Calculated properties

According to r²SCAN+rVV10, tetragonal WGe2 (I4/mmm, tetragonal) has a volume of the conventional unit cell (Z = 2) of 89.82 Å³. According to DFT-PBEsol, BAl4N2P3 (I-4m2) has a cell volume V of 282.5 Å³, a number of atoms in the cell of 20 and a volume per atom of 14.13 Å³. At the PET-MAD-S 1.6 (machine-learned potential) level, monoclinic Cd3S2Se (Cc, monoclinic) shows a conventional cell volume of 634.6 Å³ and a number of atoms in the cell of 24. At the MACE-MPA-0 (machine-learned potential) level, tetragonal Y5FeAg4 (P4/mmm, tetragonal) shows a cell volume of 235.3 Å³ and a number of atoms in the cell of 10. At the EAM (force field) level, orthorhombic Mo2PtAg (Pmm2, orthorhombic) shows a conventional cell volume of 66.72 Å³ and a number of atoms in the cell of 4. According to PET-OMAD-S+D3(BJ) (machine-learned potential), γ-GaSe (R3m, rhombohedral) has a unit cell volume (hexagonal axes, Z = 6) of 274.3 Å³. At the HISS level, tetragonal SnGe9 (I-4m2, tetragonal) shows a volume of the conventional unit cell of 470.9 Å³ and a number of formula units Z of 2. According to DFT-PBEsol, orthorhombic Ga3AlP2N2 (Amm2, orthorhombic) has a unit-cell volume (16 atoms) of 243.8 Å³ and a volume per atom of 15.24 Å³. At the DFT (r2SCAN) level, Y5S6 (C2/m) shows a conventional cell volume of 502.2 Å³ and a number of formula units Z of 2. At the DFT (r2SCAN) level, Ga3PNSb (Cm) shows a cell volume of 468.8 Å³ and a number of atoms in the cell of 24. According to DFT (r2SCAN), trigonal Al6PAs2Sb3 (P3m1, trigonal) has a unit cell volume of 307.9 Å³ and a number of atoms in the cell of 12. At the r²SCAN+U level, cubic Mn7O8 (Fm-3m, cubic) shows a volume of the unit cell of 679.8 Å³, a number of formula units Z of 4 and a volume per atom of 11.33 Å³. According to DFT (r2SCAN), tetragonal Hf2NiPdCu2Al2 (P-4m2, tetragonal) has a volume of the unit cell of 118.7 Å³, a number of formula units Z of 1 and a volume per atom of 14.84 Å³. At the SevenNet-l3i5 (machine-learned potential) level, rhombohedral FeNi (R-3m, rhombohedral) shows a unit cell volume (hexagonal axes, Z = 3) of 67.54 Å³. According to r²SCAN+rVV10, trigonal TaPtTe3 (P3, trigonal) has a unit cell volume (80 atoms) of 2078 Å³. At the r²SCAN+D3 level, half-Heusler HfCoSb (F-43m, cubic) shows a volume of the unit cell of 216.1 Å³ and a number of atoms in the cell of 12. According to DFT-PBEsol, tetragonal LaRuSi (P4/nmm, tetragonal) has a unit cell volume (Z = 2) of 124.6 Å³ and a volume per atom of 20.76 Å³. At the r²SCAN+SOC level, HgAl2PbBr4 (C2/m) shows a unit cell volume (16 atoms) of 537.8 Å³. According to DFT (r2SCAN), tetragonal HfTi4N5 (I4/m, tetragonal) has a unit cell volume of 199.4 Å³ and a number of formula units Z of 2. According to DFT-PBE, hexagonal MgCo6Ge6 (P6/mmm, hexagonal) has a conventional cell volume of 171.4 Å³ and a number of atoms in the cell of 13. According to hybrid DFT (HSE06), perovskite KMgF3 (Pm-3m) has a volume of the conventional unit cell of 64.25 Å³, a number of atoms in the cell of 5 and a volume per atom of 12.85 Å³. At the r²SCAN+D4 level, Bi4I (C2/m) shows a unit cell volume of 1510 Å³ and a number of atoms in the cell of 40. According to DFT (r2SCAN), LiAl3 (P63/mmc) has a unit cell volume (8 atoms) of 127.6 Å³. At the DFT (r2SCAN) level, tetragonal NiPdPt2 (P4/mmm, tetragonal) shows a unit cell volume (Z = 1) of 56.52 Å³. According to DFT-PBEsol, hexagonal LaSeF (P63mc, hexagonal) has a unit cell volume (6 atoms) of 143.7 Å³. At the PET-OMat-S (machine-learned potential) level, trigonal CdHgSSe (P3m1, trigonal) shows a volume of the unit cell of 341.3 Å³ and a number of formula units Z of 3. According to r²SCAN+rVV10, orthorhombic Zr2O(PO4)2 (Cmce, orthorhombic) has a unit cell volume of 687.4 Å³ and a number of atoms in the cell of 52. According to DFT (r2SCAN), tetragonal Hf5Mn4Fe (P4/mmm, tetragonal) (remark: doubtful) has a conventional cell volume (10 atoms) of 176.1 Å³. At the OFR2 level, tetragonal Sr2Fe2OSe2F2 (I4/mmm, tetragonal) shows a unit cell volume of 302.0 Å³ and a number of formula units Z of 2. At the PET-OMAD-S (machine-learned potential) level, Ca2GaTe4 (P21/m) shows a conventional cell volume of 412.5 Å³, a number of formula units Z of 2 and a volume per atom of 29.46 Å³. At the DFT-PBEsol level, BaSrCa2Sb2O (Imm2) shows a unit cell volume (Z = 2) of 404.1 Å³. At the PET-MAD-S 1.6 (machine-learned potential) level, tetragonal LuPb2 (I4/mmm, tetragonal) (remark: doubtful: it relaxed to a cell whose proportions differ from the given one's by over 8%) shows a unit cell volume of 166.8 Å³ and a number of formula units Z of 2.